[DFT-HSE06] C (carbon) (No. 227), single vacancy (remark: shallow levels aren't counted): highest stable charge = 2 e, lowest stable charge = -2 e
[DFT-HSE06] wurtzite AlN (P63mc), Hf on Al's site next to Si on Al's site (remark: shallow levels aren't counted): highest stable charge = 2 e
[DFT-HSE06] MgO (magnesium oxide), pair made of F at the O position and F at the O position (remark: shallow levels aren't counted): highest stable charge = 2 e, lowest stable charge = 0 e
[DFT-HSE06] 4H-silicon carbide, pair made of B at the Si position and Ga at the Si position (remark: shallow levels aren't counted): highest stable charge = 0 e, lowest stable charge = -2 e
[DFT-HSE06] hexagonal lanthanum oxide, pair made of N at the O position and Y at the La position (remark: the host may rearrange around N_O–Y_La(+5); N_O–Y_La(+5) may not be converged; shallow levels aren't counted): highest stable charge = 5 e
[DFT-HSE06] Si (silicon), pair made of a Zn substitutional and O at an interstitial site (remark: shallow levels aren't counted): highest stable charge = 0 e, lowest stable charge = -2 e
[DFT-HSE06] monoclinic hafnium oxide (No. 14), pair made of Al at the Hf position and Si at the Hf position (remark: the host may rearrange around Al_Hf–Si_Hf(+2); shallow levels aren't counted): highest stable charge = 2 e
[DFT-HSE06] Ge (germanium), In–vacancy pair (remark: shallow levels aren't counted): highest stable charge = 0 e, lowest stable charge = -3 e
[DFT-HSE06] monoclinic gallium oxide, pair made of F at the O position and Fe at the Ga position (remark: shallow levels aren't counted): highest stable charge = 2 e, lowest stable charge = 0 e